r²SCAN+rVV10 predicts that Ga2ZnGeP4 [I-4, No. 82] has a magnetic moment of 0.00 μB/atom.
r2SCAN meta-GGA gives Sc3AsTe [Pnma] a magnetic moment of 0.00 μB/atom.
r2SCAN meta-GGA gives SrYNiGa3 [I-4m2] a magnetic moment of 0.00 μB/atom.
HSE06 hybrid DFT predicts that MoNa2F6 [P-31m, No. 162] has a magnetic moment of 0.22 μB/atom.
r²SCAN+rVV10 gives Tl3Mn2Se4 [C2/c] a magnetic moment of 0.00 μB/atom.
r²SCAN+rVV10 gives NiSeCl [Pmmn, No. 59] a magnetic moment of 0.00 μB/atom.
r2SCAN meta-GGA predicts that RuLaAsF [P4/nmm, No. 129] has a magnetic moment of 0.06 μB/atom.
r²SCAN+U gives ZnCrSi4O10 [P4/ncc] a magnetic moment of 0.00 μB/atom.
r²SCAN+U predicts that TaAm2CeO6 [P21/c, No. 14] has a magnetic moment of 0.00 μB/atom.
DFT (PBEsol) gives MoBO3 [R-3c, No. 167] a magnetic moment of 0.00 μB/atom.
DFT (PBEsol) predicts that Co8Ir4AlTaTi2 [Fmm2, No. 42] has a magnetic moment of 0.16 μB/atom.
r²SCAN+rVV10 predicts that UBa4N4 [C2/m, No. 12] has a magnetic moment of 0.04 μB/atom.
r²SCAN+rVV10 gives ordered Mg0.5Cd0.5SnAs2 [I-4, No. 82] a magnetic moment of 0.00 μB/atom.
optPBE-vdW gives Al6Co5Mn [Cmmm, No. 65] a magnetic moment of 0.08 μB/atom.
r²SCAN+U predicts that CuMn2O6 [Pnnm] has a magnetic moment of 0.33 μB/atom.
r²SCAN+U predicts that molybdenum pentoxide [Pmmn, No. 59] has a magnetic moment of 0.00 μB/atom.
r²SCAN+U+rVV10 predicts that V2InCs3Cl9 [C2/m, No. 12] has a magnetic moment of 0.00 μB/atom.
HSE06 hybrid DFT gives GdKTe2 [R-3m, No. 166] (+1.5% [1-100] uniaxial strain) a magnetic moment of 1.75 μB/atom.
vdW-DF3-opt2 predicts that Pd3Sb2S6 [P-3m1, No. 164] has a magnetic moment of 0.00 μB/atom.
r²SCAN+U predicts that Fe4(OH)12·H2O [P1, No. 1] has a magnetic moment of 0.00 μB/atom.
r2SCAN meta-GGA gives Pt3MnSr2Sb4 [P-4m2, No. 115] a magnetic moment of 0.41 μB/atom.
r2SCAN meta-GGA gives CoY3Si2 [Pnma, No. 62] a magnetic moment of 0.02 μB/atom.
r2SCAN meta-GGA predicts that BaIrV2O8 [P-3] has a magnetic moment of 0.00 μB/atom.
MS1 gives FeKF6 [R-3, No. 148] a magnetic moment of 0.38 μB/atom.
r2SCAN meta-GGA predicts that Mn5B2Sn [I4/mcm] has a magnetic moment of 1.39 μB/atom.
Measurements on Co3B (Pnma) find a saturation moment per atom of 0.84 μB (printed per 3d atom). r2SCAN meta-GGA predicts that tricobalt boride [Cmcm, No. 63] has a magnetic moment of 1.07 μB/atom.
r2SCAN meta-GGA gives spinel cadmium orthosilicate a magnetic moment of 0.00 μB/atom.
r2SCAN meta-GGA gives tantalum monoboride [I41/amd, No. 141] a magnetic moment of 0.00 μB/atom.
r2SCAN meta-GGA gives hexagonal Mn5Si3 [P63/mcm, No. 193] a magnetic moment of 1.75 μB/atom.
r2SCAN meta-GGA predicts that Zr15IrO32 [P1] (remark: the magnetic order is undecided) has a magnetic moment of 0.02 μB/atom.
r2SCAN meta-GGA gives V2TaC [P4/nmm, No. 129] a magnetic moment of 0.00 μB/atom.
TM gives MgMnSn [P4/nmm] a magnetic moment of 1.17 μB/atom.